Q: What does GGA-PBEsol give for PdGa (P2₁3)?
A: The longitudinal wave velocity vl is 4.84 km/s, the shear sound velocity is 2.44 km/s and the Debye temperature (ΘD) is 333 K.

Q: What does RPBE give for trirutile CoSb₂O₆?
A: The longitudinal wave velocity vl is 6.49 km/s, the shear sound velocity is 3.61 km/s and the Debye temperature (ΘD) is 513 K.

Task: estimate the AM05 result for AuIn2 (Fm-3m).
Answer: longitudinal wave velocity vl 3.06 km/s, shear sound velocity 1.47 km/s and Debye temperature (ΘD) 172 K
In the lab, it shows a Debye temperature of 187 K (CaF2 type, calorimetric, from 1.4-4.2 K heat capacity, low-temperature calorimetry).

Task: estimate the r²SCAN+rVV10 result for amorphous boron magnesium oxynitride (Mg/(B+Mg) = 0.47, N/(N+O) = 0.29) (remark: a learned potential made the glass).
Answer: longitudinal wave velocity 7.18 km/s and shear-wave velocity VS 3.73 km/s

Task: estimate the LDA result for C15 ZrZn2 (Fd-3m).
Answer: longitudinal wave velocity vl 5.17 km/s, shear sound velocity 2.82 km/s and Debye temperature (ΘD) 375 K
When it is measured, the Debye temperature is 327 K (cubic Laves, MgCu2 type, calorimetric, low-temperature heat capacity).

Q: What does r²SCAN+rVV10 give for amorphous Si₀.₆₇B₀.₃₃O₁.₈₃ (remark: a learned potential made the glass)?
A: The longitudinal wave velocity is 5.22 km/s and the shear-wave velocity VS is 3.15 km/s.

Q: What does r²SCAN+D4 give for thiospinel MnCr₂S₄?
A: The longitudinal wave velocity vl is 6.11 km/s, the shear sound velocity is 3.13 km/s and the Debye temperature (ΘD) is 395 K.